First-principles data

| crystal | space group | method | result |
|---|---|---|---|
| AlInAuAgTe4 | No. 82 | HSE06+D3 | unit-cell volume (16 atoms) 486.2 Å³ |
| ScHg2RbTe4 | No. 23 | PBEsol | unit-cell volume (16 atoms) 593.1 Å³; volume per atom 37.07 Å³ |
| Hg3Pd5 | No. 65 | r2SCAN+rVV10 | volume of the conventional unit cell (Z = 2) 264.8 Å³ |
| NaAu3ZrSe4 | P-43m | PET-OMat-S+D3(BJ) (machine-learned potential) | unit cell volume 235.9 Å³; number of atoms in the cell 9 |
| La5SbS4 | No. 139 | r2SCAN+rVV10 | volume of the conventional unit cell (20 atoms) 545.8 Å³ |
| FrKI2 | R-3m | HSE06 | unit-cell volume (hexagonal axes, Z = 3) 645.2 Å³; volume per atom 53.76 Å³ |
| Zr5N4 | No. 164 | r2SCAN+D4 | unit cell volume (Z = 1) 120.4 Å³; volume per atom 13.38 Å³ |
| TaTi3ZrN5 | No. 107 | MACE-MPA-0 (machine-learned potential) | unit cell volume (20 atoms) 209.7 Å³ |
| Bi2ZnFeTe5 | P2/m | r2SCAN+rVV10 | volume of the conventional unit cell (Z = 2) 576.4 Å³ |
| Al4Ag5Ni3Ti4 | No. 215 | SevenNet-0 (machine-learned potential) | unit cell volume (16 atoms) 246.7 Å³ |
| Os6Hf2B | No. 225 | r2SCAN | conventional cell volume 523.4 Å³; number of formula units Z 4; volume per atom 14.54 Å³ |
| NiHf6Sb2 | No. 189 | PBEsol | unit-cell volume 180.2 Å³; number of formula units Z 1 |
| Sn13C | No. 119 | LDA | unit cell volume (28 atoms) 839.8 Å³; volume per atom 29.99 Å³ |
| Ag2HgC2N2Br2 | No. 99 | r2SCAN+rVV10 | volume of the unit cell 229.3 Å³; number of atoms in the cell 9 |
| yttrium scandate | No. 10 | PET-OMAD-S+D3(BJ) (machine-learned potential) | conventional cell volume 118.6 Å³; number of formula units Z 2; volume per atom 11.86 Å³ |
| HfGe | No. 225 | MS2 | volume of the unit cell (8 atoms) 154.7 Å³; volume per atom 19.34 Å³ |